Crystal & Symmetry & Case & Theory & Remark & Phonon-limited resistivity at 300 K [μΩ cm] & experiment \\
\hline
Mn₃B₄ & Immm, No. 71 & - & GGA-PBEsol & - & 34 & resistivity = 62 μΩ cm (293 K) \\
Ru5Ge2Si3 & P4/mmm & - & r²SCAN & - & 5 & - \\
SrMgNiGa & R3m, No. 160 & - & r²SCAN & - & 20 & - \\
Nb₂Se & C2/m, No. 12 & - & r²SCAN & - & 110 & - \\
Mg₃TiAg₄ & P4/mmm, No. 123 & in the unit cell of Mg₃ScAg₄ & GGA-PBEsol & - & 22 & - \\
ZrRuAg₂ & P4/mmm, No. 123 & - & GGA-PBEsol & - & 13 & - \\
Hf₂GeSb₃ & P-4m2, No. 115 & - & r²SCAN & - & 41 & - \\
LaRhP & P-6m2 & - & GGA-PBEsol & - & 72 & - \\
BaMg4In8 & I4/mmm & - & r²SCAN & - & 19 & - \\
Ta4NbRh & Cmmm & - & r²SCAN & - & 13 & - \\
zinc-blende Sn₀.₅Ge₀.₅ & - & +4.5% (001) biaxial strain & GGA-PBEsol & doubtful & 19 & - \\
V₄Ta & R-3m, No. 166 & - & r²SCAN & doubtful & 48 & - \\
Ta₄Nb₃ & R-3m, No. 166 & - & GGA-PBEsol & - & 16 & - \\
Mg₂In & P-62m, No. 189 & - & r²SCAN & - & 13 & - \\
BaCaZn & P4/nmm & - & r²SCAN & - & 53 & - \\
antiperovskite La₃AlN & Pm-3m, No. 221 & - & r²SCAN & - & 40 & - \\
Ta₉W & Cmmm, No. 65 & - & r²SCAN & - & 18 & - \\
TaWPt₆ & P-6m2, No. 187 & - & GGA-PBEsol & - & 25 & - \\